{"formula": "lithium thallium uranium telluride LiTlUTe3", "sg": "Cmcm", "xc": "r²SCAN+rVV10", "electrons per atom (filled shells, Tl 6s)": 1.9, "band centre from the valence band top (filled shells, Tl 6s) [eV]": -4.78, "electrons per atom (filled shells, Tl 6p)": 1.0, "electrons per atom (filled shells, U 6d)": 2.5, "electrons per atom (filled shells, U 5f)": 2.9, "band centre from the valence band top (filled shells, U 5f) [eV]": -0.60}
{"formula": "AgAu2", "sg": "Immm", "xc": "r2SCAN", "electrons per atom (filled shells, Ag 4d)": 9.9, "band centre from the Fermi level (filled shells, Ag 4d) [eV]": -4.59, "electrons per atom (filled shells, Au 5d)": 9.8, "band centre from the Fermi level (filled shells, Au 5d) [eV]": -4.26}
{"formula": "cesium potassium iodide Cs2KI3", "sg": "P-3m1", "xc": "r²SCAN+rVV10", "electrons per atom (filled shells, Cs 5p)": 6.0, "band centre from the valence band top (filled shells, Cs 5p) [eV]": -6.90, "electrons per atom (filled shells, K 3p)": 6.0, "band centre from the valence band top (filled shells, K 3p) [eV]": -12.26, "electrons per atom (filled shells, I 5p)": 5.8, "band centre from the valence band top (filled shells, I 5p) [eV]": -0.43}
{"formula": "intermetallic Sr5LaMg6", "sg": "Immm", "xc": "r2SCAN", "electrons per atom (filled shells, La 5d)": 3.2, "band centre from the Fermi level (filled shells, La 5d) [eV]": -0.99, "electrons per atom (filled shells, La 4f)": 0.1, "band centre from the Fermi level (filled shells, La 4f) [eV]": -0.45}
{"formula": "C11H9CeN2O7", "sg": "P-1", "xc": "r²SCAN+rVV10", "electrons per atom (filled shells, Ce 4f)": 1.2, "band centre from the valence band top (filled shells, Ce 4f) [eV]": -0.30, "electrons per atom (filled shells, C 2p)": 2.3, "band centre from the valence band top (filled shells, C 2p) [eV]": -7.09, "electrons per atom (filled shells, O 2p)": 4.7, "band centre from the valence band top (filled shells, O 2p) [eV]": -5.81}
{"formula": "K4SrU3O12", "sg": "Im-3m", "xc": "r2SCAN", "electrons per atom (filled shells, K 3p)": 6.0, "band centre from the valence band top (filled shells, K 3p) [eV]": -12.10, "electrons per atom (filled shells, U 6d)": 1.7, "band centre from the valence band top (filled shells, U 6d) [eV]": -3.00, "electrons per atom (filled shells, U 5f)": 2.5, "band centre from the valence band top (filled shells, U 5f) [eV]": -1.76}
{"formula": "rubidium indium gallium iodide RbInGa2I8", "sg": "P-3", "xc": "r²SCAN+rVV10", "electrons per atom (filled shells, Rb 4p)": 6.0, "band centre from the valence band top (filled shells, Rb 4p) [eV]": -11.09, "electrons per atom (filled shells, In 5s)": 1.9, "band centre from the valence band top (filled shells, In 5s) [eV]": -2.63, "electrons per atom (filled shells, In 5p)": 1.0, "electrons per atom (filled shells, Ga 4s)": 1.1}
{"formula": "AgMoO2(PO4)", "sg": "P2_1/c", "xc": "r2SCAN", "electrons per atom (filled shells, Ag 4d)": 9.9, "band centre from the valence band top (filled shells, Ag 4d) [eV]": -1.09, "electrons per atom (filled shells, Mo 4d)": 3.4, "band centre from the valence band top (filled shells, Mo 4d) [eV]": -4.89, "electrons per atom (filled shells, P 3p)": 1.0, "band centre from the valence band top (filled shells, P 3p) [eV]": -5.84}
{"formula": "calcium lanthanum sulfide CaLa3S4", "sg": "Cmmm", "xc": "r2SCAN", "electrons per atom (filled shells, La 5d)": 2.1, "electrons per atom (filled shells, La 4f)": 0.2, "band centre from the Fermi level (filled shells, La 4f) [eV]": -2.73, "electrons per atom (filled shells, S 3p)": 4.7, "band centre from the Fermi level (filled shells, S 3p) [eV]": -4.60}
{"formula": "intermetallic Ni3Zn", "sg": "Cmmm", "xc": "r2SCAN", "electrons per atom (filled shells, Ni 3d)": 8.9, "band centre from the Fermi level (filled shells, Ni 3d) [eV]": -1.97, "electrons per atom (filled shells, Zn 3d)": 10, "band centre from the Fermi level (filled shells, Zn 3d) [eV]": -7.46}
{"formula": "intermetallic Zr2NbIr", "sg": "P4/mmm", "xc": "r2SCAN", "electrons per atom (filled shells, Zr 4d)": 3.0, "band centre from the Fermi level (filled shells, Zr 4d) [eV]": -2.03, "electrons per atom (filled shells, Nb 4d)": 4.4, "band centre from the Fermi level (filled shells, Nb 4d) [eV]": -1.38, "electrons per atom (filled shells, Ir 5d)": 7.9, "band centre from the Fermi level (filled shells, Ir 5d) [eV]": -3.07}
{"formula": "palladium iridium oxide PdIrO4", "sg": "I4_1md", "xc": "r2SCAN", "electrons per atom (filled shells, Pd 4d)": 8.0, "band centre from the Fermi level (filled shells, Pd 4d) [eV]": -4.31, "electrons per atom (filled shells, Ir 5d)": 6.5, "band centre from the Fermi level (filled shells, Ir 5d) [eV]": -4.14, "electrons per atom (filled shells, O 2p)": 4.8, "band centre from the Fermi level (filled shells, O 2p) [eV]": -4.85}
{"formula": "scandium zirconium platinum silicide ScZrPt4Si2", "sg": "Amm2", "xc": "r2SCAN", "electrons per atom (filled shells, Sc 3d)": 1.9, "band centre from the Fermi level (filled shells, Sc 3d) [eV]": -2.74, "electrons per atom (filled shells, Zr 4d)": 3.0, "band centre from the Fermi level (filled shells, Zr 4d) [eV]": -3.12, "electrons per atom (filled shells, Pt 5d)": 8.9, "band centre from the Fermi level (filled shells, Pt 5d) [eV]": -4.28}
{"formula": "darapskite (Na3(NO3)(SO4)·H2O)", "xc": "r²SCAN+rVV10", "electrons per atom (filled shells, N 2p)": 1.8, "band centre from the valence band top (filled shells, N 2p) [eV]": -7.92, "electrons per atom (filled shells, H 1s)": 0.4, "band centre from the valence band top (filled shells, H 1s) [eV]": -6.74, "electrons per atom (filled shells, S 3p)": 1.2, "band centre from the valence band top (filled shells, S 3p) [eV]": -5.74}
{"formula": "CaZn2Br6·6H2O", "sg": "C2/m", "xc": "r²SCAN+rVV10", "electrons per atom (filled shells, Br 4p)": 5.6, "band centre from the valence band top (filled shells, Br 4p) [eV]": -1.16}
{"formula": "BiMnTeO6", "sg": "P2_1/c", "xc": "r²SCAN+U", "electrons per atom (filled shells, Te 5s)": 0.7, "band centre from the valence band top (filled shells, Te 5s) [eV]": -10.30, "electrons per atom (filled shells, Te 5p)": 1.2, "band centre from the valence band top (filled shells, Te 5p) [eV]": -6.30, "electrons per atom (filled shells, O 2p)": 5.0, "band centre from the valence band top (filled shells, O 2p) [eV]": -3.53}
{"formula": "intermetallic Pd3Be", "sg": "Cmcm", "xc": "r2SCAN", "electrons per atom (filled shells, Pd 4d)": 9.3, "band centre from the Fermi level (filled shells, Pd 4d) [eV]": -2.70}
{"formula": "intermetallic WFeRuIr", "sg": "Pmmm", "xc": "r2SCAN", "electrons per atom (filled shells, W 5d)": 4.8, "band centre from the Fermi level (filled shells, W 5d) [eV]": -3.75, "electrons per atom (filled shells, Fe 3d)": 6.6, "band centre from the Fermi level (filled shells, Fe 3d) [eV]": -3.00, "electrons per atom (filled shells, Ru 4d)": 7.3, "band centre from the Fermi level (filled shells, Ru 4d) [eV]": -3.17}
{"formula": "calcium platinum indium oxide Ca2PtInO6", "sg": "P2_1/c", "xc": "r2SCAN", "electrons per atom (filled shells, Pt 5d)": 7.3, "band centre from the Fermi level (filled shells, Pt 5d) [eV]": -4.23, "electrons per atom (filled shells, In 5s)": 0.5, "band centre from the Fermi level (filled shells, In 5s) [eV]": -5.79, "electrons per atom (filled shells, In 5p)": 0.7, "band centre from the Fermi level (filled shells, In 5p) [eV]": -3.97}
{"formula": "intermetallic V2Mo2Cr", "sg": "Cmcm", "xc": "r2SCAN", "electrons per atom (filled shells, V 3d)": 3.9, "band centre from the Fermi level (filled shells, V 3d) [eV]": -1.62, "electrons per atom (filled shells, Mo 4d)": 5.3, "band centre from the Fermi level (filled shells, Mo 4d) [eV]": -2.43, "electrons per atom (filled shells, Cr 3d)": 5.1, "band centre from the Fermi level (filled shells, Cr 3d) [eV]": -1.74}
{"formula": "Ag5MgSbO6", "sg": "P-31c", "xc": "r2SCAN", "electrons per atom (filled shells, O 2p)": 5.1, "band centre from the valence band top (filled shells, O 2p) [eV]": -3.49}
{"formula": "C5H5BrCuN3O2", "sg": "P2_1/c", "xc": "r²SCAN+rVV10", "electrons per atom (filled shells, N 2p)": 3.0, "band centre from the valence band top (filled shells, N 2p) [eV]": -7.26, "electrons per atom (filled shells, H 1s)": 0.5, "band centre from the valence band top (filled shells, H 1s) [eV]": -7.95, "electrons per atom (filled shells, Br 4p)": 5.5, "band centre from the valence band top (filled shells, Br 4p) [eV]": -3.63}
{"formula": "YAu5", "sg": "Cm", "xc": "r2SCAN", "electrons per atom (filled shells, Y 4d)": 2.1, "band centre from the Fermi level (filled shells, Y 4d) [eV]": -3.27, "electrons per atom (filled shells, Au 5d)": 9.7, "band centre from the Fermi level (filled shells, Au 5d) [eV]": -4.71}
{"formula": "intermetallic Ca12Cu6Al", "sg": "Im-3", "xc": "r2SCAN", "electrons per atom (filled shells, Cu 3d)": 9.9, "band centre from the Fermi level (filled shells, Cu 3d) [eV]": -3.03, "electrons per atom (filled shells, Al 3p)": 3.7, "band centre from the Fermi level (filled shells, Al 3p) [eV]": -0.95}
{"formula": "HfTiNbAu", "sg": "P4mm", "xc": "r2SCAN", "electrons per atom (filled shells, Au 5d)": 9.5, "band centre from the Fermi level (filled shells, Au 5d) [eV]": -5.45}
{"formula": "lindgrenite (Cu3Mo2O8(OH)2)", "xc": "r²SCAN+U", "electrons per atom (filled shells, Cu 3d)": 9.1, "band centre from the valence band top (filled shells, Cu 3d) [eV]": -3.10, "electrons per atom (filled shells, Mo 4d)": 3.4, "band centre from the valence band top (filled shells, Mo 4d) [eV]": -4.01, "electrons per atom (filled shells, O 2p)": 4.9, "band centre from the valence band top (filled shells, O 2p) [eV]": -2.73}
{"formula": "cubic perovskite KNbO3", "xc": "r2SCAN", "electrons per atom (filled shells, K 3p)": 6.0, "band centre from the valence band top (filled shells, K 3p) [eV]": -11.14, "electrons per atom (filled shells, Nb 4d)": 2.5, "band centre from the valence band top (filled shells, Nb 4d) [eV]": -3.63, "electrons per atom (filled shells, O 2p)": 4.9, "band centre from the valence band top (filled shells, O 2p) [eV]": -2.22}
{"formula": "intermetallic Ti3CuGa2", "sg": "Cmmm", "xc": "r2SCAN", "electrons per atom (filled shells, Ti 3d)": 2.9, "band centre from the Fermi level (filled shells, Ti 3d) [eV]": -1.78, "electrons per atom (filled shells, Cu 3d)": 9.6, "band centre from the Fermi level (filled shells, Cu 3d) [eV]": -3.34, "electrons per atom (filled shells, Ga 4s)": 1.2, "band centre from the Fermi level (filled shells, Ga 4s) [eV]": -6.94}
{"formula": "Tb2InGe2", "sg": "P4/mbm", "xc": "r2SCAN", "electrons per atom (filled shells, Ge 4s)": 1.3, "band centre from the Fermi level (filled shells, Ge 4s) [eV]": -8.96, "electrons per atom (filled shells, Ge 4p)": 2.9, "band centre from the Fermi level (filled shells, Ge 4p) [eV]": -3.09}
{"formula": "intermetallic Hf2Ti3Fe2", "sg": "C2/m", "xc": "r2SCAN", "electrons per atom (filled shells, Hf 5d)": 3.2, "band centre from the Fermi level (filled shells, Hf 5d) [eV]": -1.77, "electrons per atom (filled shells, Ti 3d)": 2.9, "band centre from the Fermi level (filled shells, Ti 3d) [eV]": -1.59, "electrons per atom (filled shells, Fe 3d)": 6.9, "band centre from the Fermi level (filled shells, Fe 3d) [eV]": -1.93}
{"formula": "TlC3H2Se", "sg": "P-1", "xc": "r2SCAN", "electrons per atom (filled shells, Tl 6s)": 1.9, "band centre from the valence band top (filled shells, Tl 6s) [eV]": -4.81, "electrons per atom (filled shells, Tl 6p)": 0.9, "electrons per atom (filled shells, C 2p)": 3.1, "electrons per atom (filled shells, H 1s)": 0.7, "band centre from the valence band top (filled shells, H 1s) [eV]": -6.95}
{"formula": "BaLa3Ru", "sg": "C2/m", "xc": "r2SCAN", "electrons per atom (filled shells, Ba 5p)": 5.9, "band centre from the Fermi level (filled shells, Ba 5p) [eV]": -14.55, "electrons per atom (filled shells, La 5d)": 2.2, "band centre from the Fermi level (filled shells, La 5d) [eV]": -1.53, "electrons per atom (filled shells, La 4f)": 0.2, "band centre from the Fermi level (filled shells, La 4f) [eV]": -1.84}